First-principles data

Within r2SCAN shifted to the HSE06 gap, K2HgZn2H6 [P-1] is found to have a refractive index n at 40° from [010] (λ = 589 nm) of 1.85, a principal refractive index at 589 nm (axis close to the bc-plane normal) of 1.87 and a refractive index at 589 nm at 51° to the c axis of 2.01. AlAsIn3N3 [Cm] (fixed Ga3AlN3As cell) was studied in MACE-MPA-0 (machine-learned potential) (remark: without LO-TO splitting), where its maximum zone-center phonon frequency (no LO-TO splitting) equals 848 cm⁻¹. Within r2SCAN+rVV10, Sb (0001) (R-3m) on top of GeO2 (100) (P42/mnm) is found to have a minimum distance across the interface d_min of 2.98 Å and an interface dipole (ID) of -1.53 eV. Within r2SCAN meta-GGA, lanthanum gallium garnet (La3Ga5O12) [Ia-3d] is found to have a size of the O NMR quadrupolar coupling CQ of 4.60 MHz and a highest NQR transition frequency for O of 1.31 MHz. Within CHGNet 0.3.0 (machine-learned potential), GaIn3As4 (gallium indium arsenide) [P-3m1] (sheared by +3% between the [1-100] and [0001] axes) is found to have an E(ε) − E(0) of 0.364 meV/atom and a τ_shear of 0.142 GPa. Within r2SCAN+rVV10, Ba6PtS5 (barium platinum sulfide) [C2/m] (T/K = 600) is found to have a lattice component of thermal conductivity (κl) of 1.7 W/mK, a lattice thermal conductivity without isotope scattering of 1.7 W/mK, a lattice contribution to the thermal conductivity with 100 nm grains of 1.2 W/mK, a thermal diffusivity of the lattice of 1.4 mm²/s, a constant-volume volumetric heat capacity ρc_v of 1.26 MJ/(m³ K) and a specific-heat-weighted anharmonic phonon linewidth in percent of frequency of 4.7. Within r2SCAN+rVV10 with HSE06 band edges, CaO (100) (Fm-3m)/GaSb (110) (F-43m) is found to have a valence band discontinuity ΔEv (positive if higher in CaO) of -2.96 eV and a conduction band discontinuity ΔEc (positive if higher in CaO) of 1.74 eV. AlC2Hf4Sb [P-6m2] was studied in r2SCAN meta-GGA, where its unscreened intraband plasma energy equals 4.25 eV, its lowest of the three principal unscreened plasma energies equals 2.05 eV, its lowest plasmon frequency equals 19.06 eV, its plasmonic quality factor −ε1/ε2 at 633 nm equals 0.16, its solar absorptance of an opaque sample equals 43 % and its daylight transmission at 10 nm thickness equals 30 %. NaAgCu2F8 (sodium silver copper fluoride) [I-4] was studied in r2SCAN meta-GGA, where its formation energy relative to the convex hull equals 104 meV/atom, its E_coh equals 3.34 eV atom⁻¹ and its volumetric mass density equals 4.59 g/cm3. Al3AsIn4P6 [Cm] was studied in PET-MAD-S 1.6 (machine-learned potential) (remark: without LO-TO splitting), where its maximum zone-center phonon frequency (no LO-TO splitting) equals 434 cm⁻¹. Within r2SCAN+rVV10, Bi2SiTa3 [C2/m] is found to have a volumetric mass density of 11.77 g/cm3, an energy relative to competing phases of 110 meV/atom, an E_coh of 6.04 eV atom⁻¹ and an electronic density of states at the Fermi level N(EF) of 0.46 per eV per atom. intermetallic Rh3Pt [Pm-3m] was studied in r2SCAN meta-GGA, where its imaginary part of the interband dielectric function at 3 eV equals 15 and its imaginary part of the interband dielectric function at 5 eV equals 3.7. A (11-20)-oriented slab of Y3C (yttrium carbide) (approximately 7 Å thick) was studied in HISS+SOC, where its density of states within about 0.2 eV of the Fermi energy equals 0.581 states/eV per atom. Within r2SCAN meta-GGA, K3B3O4(OH)4·2H2O [Cmc21] is found to have an average Bader charge of K of 0.88 e, an average Bader charge of H of 0.61 e, an average Bader charge of B of 2.42 e and an average Bader charge of O of -1.48 e. Within revPBE0, HNTi [F-43m] (fixed ZrNH cell) is found to have a theoretical VBM–CBM gap of 2.01 eV. CaScAu2 [P4/mmm] was studied in r2SCAN meta-GGA, where its imaginary part of the interband dielectric function at 0.5 eV equals 31, its imaginary part of the interband dielectric function at 0.75 eV equals 20, its imaginary part of the interband dielectric function at 1 eV equals 12, its imaginary part of the interband dielectric function at 1.25 eV equals 7.8, its imaginary part of the interband dielectric function at 1.5 eV equals 5.4 and its imaginary part of the interband dielectric function at 2 eV equals 4.0.